SevenNet-l3i5 (machine-learned potential) gives MgLa2TiO6 (P4/mmm) a volume of the unit cell (10 atoms) of 122.3 Å³ and a volume per atom of 12.23 Å³.
HSE06 hybrid DFT gives TiPdGe (F-43m) a cell volume V (12 atoms) of 205.2 Å³.
PET-OMat-S (machine-learned potential) predicts that TaCrAlC (P63mc) has a unit cell volume of 104.3 Å³ and a number of atoms in the cell of 8.
PET-MAD-S 1.6 (machine-learned potential) gives TiGeO4 (Cmmm) a cell volume V (Z = 2) of 118.6 Å³.
HSE06+D3 gives Bi6Sb3As (R3m) a conventional cell volume (hexagonal axes) of 912.0 Å³ and a number of formula units Z of 3.
PET-OMat-S (machine-learned potential) gives Ba3Ga4Si2 (C2/m) a volume of the unit cell (Z = 2) of 505.1 Å³.
DFT (PBEsol) predicts that Ru5Ge (P-3m1) has a unit cell volume of 82.20 Å³, a number of atoms in the cell of 6 and a volume per atom of 13.70 Å³.
r2SCAN meta-GGA predicts that NaPuMo2O8 (I-4) has a cell volume (Z = 2) of 317.0 Å³ and a volume per atom of 13.21 Å³.
HSE06 hybrid DFT predicts that In2Ti2O5 (C2/m) has a cell volume of 294.3 Å³ and a number of atoms in the cell of 18.
optPBE-vdW gives Ag9Li (Pmmm) a conventional cell volume (Z = 1) of 177.8 Å³.
rVV10 gives Nb2WS6 (C2/m) a cell volume V of 357.7 Å³ and a number of formula units Z of 2.
r2SCAN meta-GGA predicts that SrMg2InGaN4 (P42/m) has a unit cell volume (36 atoms) of 496.8 Å³.
DFT-LDA predicts that Ba2PCl (R-3m) has a conventional cell volume (hexagonal axes) of 391.1 Å³ and a number of atoms in the cell of 12.
DFT-LDA gives GaAl4As4Sb (I-4m2) a cell volume V of 473.9 Å³ and a number of formula units Z of 2.
r2SCAN meta-GGA gives Mn2PdGa (P4/nmm) a volume of the unit cell of 116.1 Å³ and a number of atoms in the cell of 8.
r2SCAN meta-GGA gives Ag9BS6 (P1) a cell volume of 299.7 Å³ and a number of atoms in the cell of 16.